Simulation summary

* a-Hf0.46Al0.26La0.15Zr0.13O1.79: r²SCAN+rVV10 (remark: a learned potential made the glass) harmonic specific heat at 500 K 0.410 J/g·K, harmonic specific heat at 600 K 0.425 J/g·K
* amorphous Sb29Ge9Te62: r²SCAN+rVV10 (remark: a learned potential made the glass) harmonic specific heat at 100 K 0.172 J/g·K, harmonic specific heat at 150 K 0.189 J/g·K, harmonic specific heat at 200 K 0.196 J/g·K, harmonic specific heat at 250 K 0.200 J/g·K, harmonic specific heat at 300 K 0.202 J/g·K, harmonic specific heat at 400 K 0.204 J/g·K
* amorphous In71Sn29 oxide: r²SCAN+rVV10 (remark: a learned potential made the glass) harmonic specific heat at 100 K 0.160 J/g·K, harmonic specific heat at 150 K 0.235 J/g·K, harmonic specific heat at 200 K 0.292 J/g·K, harmonic specific heat at 250 K 0.333 J/g·K, harmonic specific heat at 300 K 0.363 J/g·K, harmonic specific heat at 400 K 0.400 J/g·K
* a-La0.46Hf0.37Zr0.17O1.77: r²SCAN+rVV10 (remark: a learned potential made the glass) harmonic specific heat at 500 K 0.364 J/g·K, harmonic specific heat at 600 K 0.373 J/g·K
* a-Y0.53Lu0.27Hf0.2O1.6: r²SCAN+rVV10 (remark: a learned potential made the glass) harmonic specific heat at 100 K 0.148 J/g·K, harmonic specific heat at 150 K 0.219 J/g·K, harmonic specific heat at 200 K 0.271 J/g·K, harmonic specific heat at 250 K 0.308 J/g·K, harmonic specific heat at 300 K 0.333 J/g·K, harmonic specific heat at 400 K 0.365 J/g·K
* amorphous Zr58Pb37Ba5 oxide: r²SCAN+rVV10 (remark: a learned potential made the glass) harmonic specific heat at 500 K 0.365 J/g·K, harmonic specific heat at 600 K 0.375 J/g·K
* a-Sn0.71Ga0.16Mg0.13O1.79: r²SCAN+rVV10 (remark: a learned potential made the glass) harmonic specific heat at 100 K 0.165 J/g·K, harmonic specific heat at 150 K 0.252 J/g·K, harmonic specific heat at 200 K 0.320 J/g·K, harmonic specific heat at 250 K 0.372 J/g·K, harmonic specific heat at 300 K 0.410 J/g·K, harmonic specific heat at 400 K 0.458 J/g·K
* Zr0.54Nb0.46 metallic glass: r2SCAN (remark: a learned potential made the glass; some cells are partly ordered) harmonic specific heat at 100 K 0.197 J/g·K, harmonic specific heat at 150 K 0.233 J/g·K, harmonic specific heat at 200 K 0.249 J/g·K, harmonic specific heat at 250 K 0.256 J/g·K, harmonic specific heat at 300 K 0.261 J/g·K, harmonic specific heat at 400 K 0.265 J/g·K
* a-Ge0.2Te0.3Se0.25S0.25: r²SCAN+rVV10 (remark: a learned potential made the glass) harmonic specific heat at 500 K 0.302 J/g·K, harmonic specific heat at 600 K 0.304 J/g·K
* a-Ge0.36As0.3Te0.34: r²SCAN+rVV10 (remark: a learned potential made the glass) harmonic specific heat at 100 K 0.197 J/g·K, harmonic specific heat at 150 K 0.231 J/g·K, harmonic specific heat at 200 K 0.247 J/g·K, harmonic specific heat at 250 K 0.255 J/g·K, harmonic specific heat at 300 K 0.260 J/g·K, harmonic specific heat at 400 K 0.265 J/g·K
* amorphous Zn50In40Sn10 oxide: r²SCAN+rVV10 (remark: a learned potential made the glass) harmonic specific heat at 500 K 0.471 J/g·K, harmonic specific heat at 600 K 0.484 J/g·K
* amorphous Si76H24 at 2.041 g/cm³: r²SCAN+rVV10 (remark: a learned potential made the glass) harmonic specific heat at 100 K 0.312 J/g·K, harmonic specific heat at 150 K 0.488 J/g·K, harmonic specific heat at 200 K 0.629 J/g·K, harmonic specific heat at 250 K 0.733 J/g·K, harmonic specific heat at 300 K 0.808 J/g·K, harmonic specific heat at 400 K 0.903 J/g·K
* a-Si0.5La0.39P0.11O1.86: r²SCAN+rVV10 (remark: a learned potential made the glass) harmonic specific heat at 500 K 0.586 J/g·K, harmonic specific heat at 600 K 0.615 J/g·K
* a-Si0.5Al0.29Hf0.21O1.86: r²SCAN+rVV10 (remark: a learned potential made the glass) harmonic specific heat at 500 K 0.655 J/g·K, harmonic specific heat at 600 K 0.692 J/g·K
* a-Hf0.33La0.3Al0.29Si0.08O1.7: r²SCAN+rVV10 (remark: a learned potential made the glass) harmonic specific heat at 100 K 0.155 J/g·K, harmonic specific heat at 150 K 0.228 J/g·K, harmonic specific heat at 200 K 0.285 J/g·K, harmonic specific heat at 250 K 0.329 J/g·K, harmonic specific heat at 300 K 0.362 J/g·K, harmonic specific heat at 400 K 0.405 J/g·K
* Fe0.71W0.05B0.24 metallic glass: r2SCAN (remark: a learned potential made the glass) harmonic specific heat at 500 K 0.453 J/g·K, harmonic specific heat at 600 K 0.462 J/g·K
* amorphous Ge33Se59Te8: r²SCAN+rVV10 (remark: a learned potential made the glass) harmonic specific heat at 100 K 0.210 J/g·K, harmonic specific heat at 150 K 0.252 J/g·K, harmonic specific heat at 200 K 0.274 J/g·K, harmonic specific heat at 250 K 0.285 J/g·K, harmonic specific heat at 300 K 0.292 J/g·K, harmonic specific heat at 400 K 0.299 J/g·K
* amorphous carbon-hydrogen (91 at.% C and 9 at.% H, density 2.639 g/cm³): r²SCAN+rVV10 (remark: a learned potential made the glass) harmonic specific heat at 500 K 1.29 J/g·K, harmonic specific heat at 600 K 1.48 J/g·K
* a-As–Se (10 at.% As and 90 at.% Se): r²SCAN+rVV10 (remark: a learned potential made the glass) harmonic specific heat at 500 K 0.312 J/g·K, harmonic specific heat at 600 K 0.314 J/g·K
* a-Zr0.61Al0.39O1.8: r²SCAN+rVV10 (remark: a learned potential made the glass) harmonic specific heat at 500 K 0.642 J/g·K, harmonic specific heat at 600 K 0.668 J/g·K
* a-Si0.66Zr0.23Zn0.11O1.89: r²SCAN+rVV10 (remark: a learned potential made the glass) harmonic specific heat at 500 K 0.765 J/g·K, harmonic specific heat at 600 K 0.808 J/g·K
* amorphous Sb33Sn15Se52: r²SCAN+rVV10 (remark: a learned potential made the glass) harmonic specific heat at 500 K 0.249 J/g·K, harmonic specific heat at 600 K 0.250 J/g·K
* a-Ti0.75Bi0.25O1.88: r²SCAN+rVV10 (remark: a learned potential made the glass) harmonic specific heat at 500 K 0.542 J/g·K, harmonic specific heat at 600 K 0.560 J/g·K
* a-In0.78Zn0.22Ox: r²SCAN+rVV10 (remark: a learned potential made the glass) harmonic specific heat at 100 K 0.176 J/g·K, harmonic specific heat at 150 K 0.252 J/g·K, harmonic specific heat at 200 K 0.309 J/g·K, harmonic specific heat at 250 K 0.350 J/g·K, harmonic specific heat at 300 K 0.379 J/g·K, harmonic specific heat at 400 K 0.414 J/g·K
* a-Si0.58B0.33Ti0.09O1.84: r²SCAN+rVV10 (remark: a learned potential made the glass) harmonic specific heat at 100 K 0.284 J/g·K, harmonic specific heat at 150 K 0.431 J/g·K, harmonic specific heat at 200 K 0.557 J/g·K, harmonic specific heat at 250 K 0.666 J/g·K, harmonic specific heat at 300 K 0.759 J/g·K, harmonic specific heat at 400 K 0.905 J/g·K
* amorphous silicon zirconium boron oxynitride (Zr/(Si+Zr+B) = 0.23, B/(Si+Zr+B) = 0.21, N/(N+O) = 0.4): r²SCAN+rVV10 (remark: a learned potential made the glass) harmonic specific heat at 100 K 0.202 J/g·K, harmonic specific heat at 150 K 0.329 J/g·K, harmonic specific heat at 200 K 0.439 J/g·K, harmonic specific heat at 250 K 0.532 J/g·K, harmonic specific heat at 300 K 0.610 J/g·K, harmonic specific heat at 400 K 0.726 J/g·K
* amorphous Ge10As5Se45Te40: r²SCAN+rVV10 (remark: a learned potential made the glass) harmonic specific heat at 100 K 0.194 J/g·K, harmonic specific heat at 150 K 0.222 J/g·K, harmonic specific heat at 200 K 0.235 J/g·K, harmonic specific heat at 250 K 0.242 J/g·K, harmonic specific heat at 300 K 0.246 J/g·K, harmonic specific heat at 400 K 0.250 J/g·K
* a-Ge0.29As0.22Te0.49: r²SCAN+rVV10 (remark: a learned potential made the glass) harmonic specific heat at 100 K 0.188 J/g·K, harmonic specific heat at 150 K 0.217 J/g·K, harmonic specific heat at 200 K 0.230 J/g·K, harmonic specific heat at 250 K 0.236 J/g·K, harmonic specific heat at 300 K 0.240 J/g·K, harmonic specific heat at 400 K 0.244 J/g·K
* a-Al0.68Mg0.23Si0.09O1.43: r²SCAN+rVV10 (remark: a learned potential made the glass) harmonic specific heat at 100 K 0.240 J/g·K, harmonic specific heat at 150 K 0.418 J/g·K, harmonic specific heat at 200 K 0.574 J/g·K, harmonic specific heat at 250 K 0.701 J/g·K, harmonic specific heat at 300 K 0.802 J/g·K, harmonic specific heat at 400 K 0.940 J/g·K
* a-Al0.38Hf0.36La0.26O1.68: r²SCAN+rVV10 (remark: a learned potential made the glass) harmonic specific heat at 500 K 0.428 J/g·K, harmonic specific heat at 600 K 0.444 J/g·K
* a-Hf0.71Ta0.29O2.15: r²SCAN+rVV10 (remark: a learned potential made the glass) harmonic specific heat at 500 K 0.326 J/g·K, harmonic specific heat at 600 K 0.337 J/g·K
* amorphous silicon-carbon-hydrogen (45 at.% Si, 16 at.% C and 39 at.% H, density 2.186 g/cm³): r²SCAN+rVV10 (remark: a learned potential made the glass; the alloy has partly unmixed) harmonic specific heat at 100 K 0.334 J/g·K, harmonic specific heat at 150 K 0.518 J/g·K, harmonic specific heat at 200 K 0.668 J/g·K, harmonic specific heat at 250 K 0.787 J/g·K, harmonic specific heat at 300 K 0.884 J/g·K, harmonic specific heat at 400 K 1.03 J/g·K